Calculated properties

| formula | symmetry | experiment | method | remark | result |
|---|---|---|---|---|---|
| Ag5CuF8 | I-4 | - | r²SCAN and HSE06 | - | electronic dielectric constant 4.02; ε_ion 11.8; index of refraction (n) 2.01; n_max − n_min 0.324; reflectance in the transparent region below the gap 0.112; α_el 21.9 Å³ per formula unit |
| BiInSe2 | R3m, no. 160 | - | r²SCAN and r²SCAN+rVV10 | - | electronic dielectric constant 19.0; ε_ion 45.8; index of refraction (n) 4.35; n_max − n_min 0.242; reflectance in the transparent region below the gap 0.392; α_el 23.9 Å³ per formula unit |
| FeOF | P42/m | - | r²SCAN+U and HSE06 | - | electronic dielectric constant 4.00; ε_ion 9.34; index of refraction (n) 2.00; n_max − n_min 0.205; reflectance in the transparent region below the gap 0.111; α_el 3.91 Å³ per formula unit |
| Zn3GeF8 | Cm, no. 8 | - | r²SCAN | has imaginary modes | electronic dielectric constant 2.30; index of refraction (n) 1.52; n_max − n_min 0.044; reflectance in the transparent region below the gap 0.042; α_el 13.2 Å³ per formula unit; ω_LO,max 620 1/cm |
| SnV3O8 | P1, no. 1 | - | HSE | - | electronic dielectric constant 6.24; index of refraction (n) 2.50; n_max − n_min 0.230; reflectance in the transparent region below the gap 0.184; α_el 18.8 Å³ per formula unit |
| Rb2NiF6 (rubidium hexafluoronickelate(IV)) | Fm-3m, no. 225 | - | HSE | - | electronic dielectric constant 2.21; index of refraction (n) 1.49; n_max − n_min 0.000; reflectance in the transparent region below the gap 0.038; α_el 10.2 Å³ per formula unit |
| Ba2MgSi2O7 (barium magnesium disilicate) | P-42_1m, no. 113 | - | HSE | - | electronic dielectric constant 2.73; index of refraction (n) 1.65; n_max − n_min 0.028; reflectance in the transparent region below the gap 0.060; α_el 16.0 Å³ per formula unit |
| AgAl5Se8 | P-42m, no. 111 | - | r²SCAN and r²SCAN+rVV10 | - | electronic dielectric constant 5.64; ε_ion 2.49; index of refraction (n) 2.37; n_max − n_min 0.009; reflectance in the transparent region below the gap 0.166; α_el 49.7 Å³ per formula unit |
| orthorhombic perovskite potassium cadmium fluoride | - | refractive index 1.46 (at 589 nm) | HSE | - | electronic dielectric constant 2.16; index of refraction (n) 1.47; n_max − n_min 0.001; reflectance in the transparent region below the gap 0.036; α_el 5.37 Å³ per formula unit |
| Ca2TiO4 | Pnma, no. 62 | - | r²SCAN | - | electronic dielectric constant 3.26; ε_ion 5.10; index of refraction (n) 1.81; n_max − n_min 0.078; reflectance in the transparent region below the gap 0.083; α_el 10.6 Å³ per formula unit |
| monazite-type strontium selenate | - | - | r²SCAN | - | electronic dielectric constant 2.85; ε_ion 5.36; index of refraction (n) 1.69; n_max − n_min 0.046; reflectance in the transparent region below the gap 0.066; α_el 7.96 Å³ per formula unit |
| Zn4B6O12S | I-43m, no. 217 | - | HSE | - | electronic dielectric constant 3.15; index of refraction (n) 1.77; n_max − n_min 0.000; reflectance in the transparent region below the gap 0.078; α_el 22.1 Å³ per formula unit |
| LaBiO3 | R3c, no. 161 | - | HSE | - | electronic dielectric constant 4.78; index of refraction (n) 2.19; n_max − n_min 0.044; reflectance in the transparent region below the gap 0.139; α_el 11.4 Å³ per formula unit |
| WTeSe | P-6m2, no. 187 | - | HSE | - | electronic dielectric constant 12.9; index of refraction (n) 3.59; n_max − n_min 1.340; reflectance in the transparent region below the gap 0.319; α_el 13.2 Å³ per formula unit |
| Pd2ZrO6 | P-31m | - | r²SCAN | - | electronic dielectric constant 8.74; ε_ion 14.2; index of refraction (n) 2.96; n_max − n_min 0.305; reflectance in the transparent region below the gap 0.244; α_el 17.5 Å³ per formula unit |
| melilite-type Na2LiBe2F7 | - | - | HSE | - | electronic dielectric constant 1.75; index of refraction (n) 1.32; n_max − n_min 0.002; reflectance in the transparent region below the gap 0.019; α_el 6.49 Å³ per formula unit |